{"compound": "Pb2AlTaO6", "space_group": "Fm-3m", "system": "at 1.5 GPa", "method": "GAM", "calculated minimum direct band gap [eV]": 2.937}
{"compound": "tetragonal BaCaBi", "space_group": "#129", "method": "r2SCAN+rVV10", "average Bader volume per Ba atom [Å³]": 35.0, "average Bader volume per Ca atom [Å³]": 18.1, "average Bader volume per Bi atom [Å³]": 63.0}
{"compound": "minrecordite (CaZn(CO3)2)", "system": "conduction electrons", "method": "r2SCAN+SOC", "thermoelectric power at 300 K and a carrier density of 1e+18 cm⁻³ [μV K⁻¹]": -508, "thermoelectric power at 300 K and a carrier density of 1e+19 cm⁻³ [μV K⁻¹]": -312, "thermoelectric power at 300 K and a carrier density of 1e+20 cm⁻³ [μV K⁻¹]": -134, "thermoelectric power at 300 K and a carrier density of 1e+21 cm⁻³ [μV K⁻¹]": -34}
{"compound": "cubic Pb2Hg4O(NO3)6", "space_group": "#227", "method": "r2SCAN shifted to the HSE06 gap", "n∞": 1.89, "optical dielectric constant": 3.56, "real part of the complex refractive index at 589 nm": 1.94, "constringence": 23, "E_onset (direct absorption, α = 1/μm) [eV]": 3.75, "calculated absorption onset relative to the band gap [eV]": 0.26}
{"compound": "monoclinic Se2S", "space_group": "#5", "method": "optPBE-vdW", "remark": "doubtful: it relaxed to a cell whose proportions differ from the given one's by over 8%", "lowest q = 0 optical phonon frequency ν_opt (minus sign if imaginary) [cm^-1]": 104.9}
{"compound": "Ga2O3", "space_group": "Pbcn", "system": "Cl on O's site, site 8d at 0.15 0.39 0.4", "method": "r2SCAN with HSE06 band edges", "remark": "further charges may be stable", "(+1/0) defect level above the top of the valence band [eV]": 4.28, "donor ionization energy (+1/0) [eV]": 0.01}
{"compound": "CaCu2Ge2", "space_group": "I4/mmm", "system": "(101) surface, ending in Cu over Ge", "method": "r²SCAN", "workfunction [eV]": 4.89}
{"compound": "orthorhombic ZrSnS3Se", "space_group": "#31", "system": "freestanding sheet, 3 layers", "method": "rVV10", "cleavage energy Ecl [J m-2]": 0.37}
{"compound": "tetragonal Zr4Ru", "space_group": "#87", "system": "(121)-oriented surface", "method": "r²SCAN", "γ_surf [J m-2]": 1.67}
{"compound": "BaCuAs", "space_group": "P63/mmc", "system": "(10-12) surface, ending in CuAs over 2 Ba", "method": "r2SCAN+rVV10", "Δz of surface Cu (positive away from the slab center) [Å]": -0.35, "Δz of surface As (positive away from the slab center) [Å]": -0.17}
{"compound": "stannite-type Cu2ZnSiTe4", "system": "lead substitutional on copper, 1 in 8", "method": "HSE06", "remark": "doubtful: it includes the strain energy of another functional's geometry", "substitution energy [eV]": 2.22}
{"compound": "Np2C3", "space_group": "I-43d", "method": "r²SCAN", "nearest-neighbour C–C distance [Å]": 1.38, "distance between the nearest neptunium and carbon atoms [Å]": 2.49}
{"compound": "tetragonal spinel copper(II) chromite", "system": "at 600 K", "method": "r2SCAN+U", "κL [W/(m K)]": 3.3, "isotopically pure lattice thermal conductivity [W/(m K)]": 3.3, "phonon thermal conductivity for a grain size of 100 nm [W/(m K)]": 2.6, "lattice thermal diffusivity αL [mm²/s]": 0.89, "CV [MJ/(m³ K)]": 3.75, "heat-capacity-weighted anharmonic linewidth (% of frequency)": 5.4}
{"compound": "monoclinic ThPo2Br2", "space_group": "#12", "system": "at 300 K", "method": "r2SCAN+rVV10", "cubic anharmonic force as a percentage of the harmonic force at classical thermal displacements": 22, "100 × τ_4ph⁻¹/τ_total⁻¹ for heat-carrying modes": 8, "wave-like tunneling share of κL in percent": 7}
{"compound": "TiV3Co4Si4", "space_group": "Pm", "method": "r²SCAN", "crystallographic density Dx [g cm⁻³]": 6.319, "average nearest-neighbor distance [Å]": 2.329, "cell length a [Å]": 5.967, "unit-cell edge length b [Å]": 3.559, "unit-cell edge length c [Å]": 6.789, "β angle of the conventional unit cell [degrees]": 90.39}
{"compound": "cubic zirconium tungstate (ZrW2O8)", "space_group": "#198", "method": "r²SCAN", "F_vib including zero-point energy at 50 K [meV atom⁻¹]": 70, "F_vib including zero-point energy at 100 K [meV atom⁻¹]": 67, "F_vib including zero-point energy at 200 K [meV atom⁻¹]": 54, "F_vib including zero-point energy at 298 K [meV atom⁻¹]": 34, "F_vib including zero-point energy at 600 K [meV atom⁻¹]": -64, "F_vib including zero-point energy at 1000 K [meV atom⁻¹]": -247}
{"compound": "rhombohedral Sc2MgO", "space_group": "#166", "method": "PBEsol", "G-modulus [GPa]": 42, "Young modulus [GPa]": 107}
{"compound": "orthorhombic HgPbP14", "space_group": "#62", "system": "mercury vacancy defect, in the growth that favours it most", "method": "r2SCAN with HSE06 band edges", "remark": "further charges may be stable", "E_form at the VBM (q = 0) [eV]": 0.98, "E_form at the VBM (q = -1) [eV]": 1.95, "E_form at the VBM (q = -2) [eV]": 2.83}
{"compound": "hexagonal YPd3Ga2", "space_group": "#191", "method": "r²SCAN", "Ga-site Vzz [×10²¹ V/m²]": -8.18, "Ga-site field-gradient asymmetry parameter": 0.00, "Ga quadrupolar coupling magnitude [MHz]": 33.8, "maximum gallium nuclear quadrupole resonance (NQR) frequency [MHz]": 16.9}
{"compound": "orthorhombic SrAl2Se4", "space_group": "#66", "system": "silicon substitutional on aluminum, in the growth that favours it most", "method": "r2SCAN+rVV10 with HSE06 band edges", "remark": "further charges may be stable", "E_form at the VBM (q = +1) [eV]": -1.42, "E_form at the VBM (q = 0) [eV]": 1.41, "E_form at the VBM (q = -1) [eV]": 4.29, "E_form at the VBM (q = -2) [eV]": 8.14, "E_form at the VBM (q = -3) [eV]": 11.80}
{"compound": "tetragonal MgZr2Rh2", "space_group": "#127", "method": "r²SCAN", "formation energy from the elements [eV atom⁻¹]": -0.67}
{"compound": "Cd4SiGeSe8", "space_group": "Amm2", "method": "PBEsol", "remark": "doubtful", "direction-averaged hole mass mh (harmonic mean) [m_0]": 0.757}
{"compound": "B8 barium monoxide", "system": "-1.2% uniaxial strain along [1-100]", "method": "r²SCAN", "εs": 23.0, "observed": "unstrained BaO (cubic): static permittivity 34 (at 1 MHz)"}
{"compound": "monoclinic Ga3CrTe6", "space_group": "#12", "method": "r2SCAN+rVV10", "remark": "the magnetic order is undecided", "largest atom-resolved magnetic moment [μB]": 3.19, "magnetization [T]": 0.12, "magnetic energy difference ΔE = E_other − EFM (lowest-energy other order) [meV per magnetic atom]": 0.0}
{"compound": "monoclinic K4Fe2O5", "space_group": "#14", "method": "r2SCAN+U", "electron mass parallel to the c-axis [m_0]": 6.9}
{"compound": "monoclinic Sc2Ni2Zn", "space_group": "#15", "method": "r²SCAN", "elastic stiffness C46 [GPa]": 1.7}
{"compound": "HfCoCuIn", "space_group": "F-43m", "method": "r2SCAN+SOC", "Co orbital moment for magnetization along [1 −1 1] [μB]": 0.075, "Hf orbital moment for magnetization along [110] [μB]": 0.001, "Co orbital moment for magnetization along [110] [μB]": 0.082}
{"compound": "triclinic C16H18ClN3O2", "space_group": "#2", "method": "r2SCAN+rVV10", "hull distance [meV atom⁻¹]": 164, "E_coh [eV atom⁻¹]": 4.88, "crystallographic density Dx [g cm⁻³]": 1.43}
{"compound": "tetragonal VCo2Pt", "space_group": "#123", "method": "r²SCAN", "bulk elastic modulus [GPa]": 195}
{"compound": "Ca2HfTiN4", "space_group": "P2/m", "method": "r²SCAN", "conduction-band effective mass along b [m_0]": 0.29, "electron effective mass along an axis tilted 2 degrees from [101] [m_0]": 0.31, "electron effective mass along [10−1] [m_0]": 0.52}
{"compound": "α-PtO2", "space_group": "P-3m1", "method": "r2SCAN+rVV10", "crystallographic density Dx [g cm⁻³]": 11.10, "E_coh [eV atom⁻¹]": 4.54, "observed": "density 10.2 g/cm³"}
{"compound": "LaW2Si2C", "space_group": "P4/mmm", "method": "r²SCAN", "bulk elastic modulus [GPa]": 187}